Computed values

| Compound | Symmetry | Theory | Remark | Result |
|---|---|---|---|---|
| rutile palladium(IV) oxide | - | DFT-r2SCAN | - | volume of the conventional unit cell (6 atoms) 64.14 Å³ |
| orthorhombic cobalt(IV) fluoride (CoF4) | Cmce | r2SCAN+U | - | volume of the conventional unit cell (20 atoms) 248.6 Å³ |
| orthorhombic RuCo | Cmmm | DFT (LDA) | - | volume of the conventional unit cell 47.99 Å³; number of formula units Z 2 |
| ThS | Fm-3m | MS2 | - | volume of the conventional unit cell (8 atoms) 183.0 Å³ |
| orthorhombic Ti2MoSi6 | C222 | DFT-PBE | - | volume of the conventional unit cell 251.4 Å³; number of atoms in the cell 18 |
| hexagonal UTa4C5 | P63/mmc | DFT-r2SCAN | - | volume of the conventional unit cell (20 atoms) 235.2 Å³ |
| monoclinic lead orthophosphate (Pb3(PO4)2) | C2/m | r2SCAN+rVV10 | - | volume of the conventional unit cell (Z = 2) 386.4 Å³ |
| half-Heusler LuNiSb | - | MACE-MPA-0 (machine-learned potential) | - | volume of the conventional unit cell (Z = 4) 244.9 Å³ |
| orthorhombic Cu2GeSeTe2 | Imm2 | DFT-PBEsol | - | volume of the conventional unit cell (12 atoms) 294.0 Å³ |
| monoclinic calcium tungsten oxide (CaWO4) | P2/c | PET-OMAD-S (machine-learned potential) | - | volume of the conventional unit cell 152.2 Å³; number of atoms in the cell 12 |
| monoclinic TlFeSe2 | C2/m | DFT-PBEsol | not the ground state; doubtful | volume of the conventional unit cell 366.4 Å³; number of atoms in the cell 16; volume per atom 22.90 Å³ |
| rhombohedral scandium sesquiselenide (Sc2Se3) | R-3c | DFT-PBEsol | - | volume of the conventional unit cell (hexagonal axes, Z = 6) 705.8 Å³; volume per atom 23.53 Å³ |
| orthorhombic Nb5Cr | Cmmm | r2SCAN-L | - | volume of the conventional unit cell (12 atoms) 204.6 Å³ |
| orthorhombic K2CuTaS4 | Fddd | DFT-r2SCAN | - | volume of the conventional unit cell (Z = 8) 1699 Å³ |
| trigonal Ba3Au2Cd2As4 | P-3m1 | WC | - | volume of the conventional unit cell (Z = 1) 292.7 Å³; volume per atom 26.61 Å³ |
| hexagonal TaMnGe | P-62m | DFT-r2SCAN | - | volume of the conventional unit cell 134.8 Å³; number of atoms in the cell 9; volume per atom 14.98 Å³ |
| orthorhombic indium antimony telluride (In3SbTe2) | Immm | HISS+SOC | - | volume of the conventional unit cell (12 atoms) 346.0 Å³ |
| tetragonal SrTiO2 | P4/nmm | r2SCAN+U | - | volume of the conventional unit cell (48 atoms) 704.2 Å³; volume per atom 14.67 Å³ |
| rhombohedral Sr2AuO2I | R-3m | DFT-r2SCAN | - | volume of the conventional unit cell (hexagonal axes) 449.5 Å³; number of formula units Z 3 |
| trigonal LiVOS | P3m1 | PET-OMat-S (machine-learned potential) | doubtful: it relaxed to a cell whose proportions differ from the given one's by over 8% | volume of the conventional unit cell (Z = 1) 52.41 Å³; volume per atom 13.10 Å³ |
| trigonal ZnGa2SnO6 | P-3m1 | r2SCAN+D3(BJ)-ATM | - | volume of the conventional unit cell 116.4 Å³; number of formula units Z 1; volume per atom 11.64 Å³ |
| NiAs-type RhBi | - | MACE-MPA-0 (machine-learned potential) | - | volume of the conventional unit cell 85.46 Å³; number of atoms in the cell 4 |
| monoclinic WTi3Si2Ge2 | Pm | DFT-PBEsol | - | volume of the conventional unit cell (Z = 1) 120.3 Å³; volume per atom 15.04 Å³ |
| Pd2SBr2 | I41/amd | rev-vdW-DF2 | - | volume of the conventional unit cell (20 atoms) 582.4 Å³; volume per atom 29.12 Å³ |